Computed values

SrCaCrTcO<sub>6</sub> (P2<sub>1</sub>) was studied in DFT (r2SCAN), where its largest atomic moment equals 2.20 μB, its magnetisation equals 0.10 T, its size of the spin polarisation at Fermi level equals 100 % and its lead of parallel spins over the best other order equals -137 meV per magnetic atom.